DFT results

SbGaO$_{2}$S (space group No. 99) by MACE-MPA-0 (machine-learned potential) -> unit cell volume (Z = 1) 79.27 Å³